Calculated properties

PBEsol+DMFT gives MoSn$_{4}$S$_{10}$ in P$\bar{3}$m1, trigonal a Sommerfeld parameter γ of 11.38 mJ/(mol K²).

PBEsol+DMFT gives VSi in P2$_{1}$3, cubic a Sommerfeld parameter γ of 2.772 mJ/(mol K²).

PBEsol+DMFT predicts that Hf$_{3}$FeIr$_{2}$ in P4/mmm, tetragonal (under biaxial strain of +2.4% in the (001) plane) has a Sommerfeld parameter γ of 18.798 mJ/(mol K²).

PBEsol+DMFT gives ZrTiSe$_{2}$Te$_{2}$ in P3m1, trigonal (under 3 GPa pressure) a Sommerfeld parameter γ of 4.932 mJ/(mol K²).

PBEsol+DMFT predicts that Nb$_{4}$SSe$_{6}$Te in Cm, monoclinic has a Sommerfeld parameter γ of 28.21 mJ/(mol K²).

PBEsol+DMFT gives Hf$_{2}$MoPd in P4/mmm, tetragonal a Sommerfeld parameter γ of 6.780 mJ/(mol K²).

PBEsol+DMFT predicts that Sc$_{4}$Ru$_{3}$Rh in Fmmm, orthorhombic has a Sommerfeld parameter γ of 10.968 mJ/(mol K²).

PBEsol+DMFT gives Mg$_{2}$NiGa$_{3}$ in Pmm2, orthorhombic a Sommerfeld parameter γ of 5.484 mJ/(mol K²).

PBEsol+DMFT gives Pd$_{3}$NiSn$_{2}$Sb$_{6}$ in R$\bar{3}$, rhombohedral a Sommerfeld parameter γ of 8.51 mJ/(mol K²).

PBEsol+DMFT gives the (110) surface of NbW3 in Fm-3m (4.5 Å film) a Sommerfeld parameter γ of 8.356 mJ/(mol K²).

PBEsol+DMFT gives the TaCo$_{3}$ (0001) surface in P6$_{3}$/mmc, hexagonal (d$_{slab}$ = 10.3 Å) a Sommerfeld parameter γ of 27.456 mJ/(mol K²).

PBEsol+DMFT predicts that Ti$_{2}$Ru$_{6}$C in Fm$\bar{3}$m, cubic has a Sommerfeld parameter γ of 19.116 mJ/(mol K²).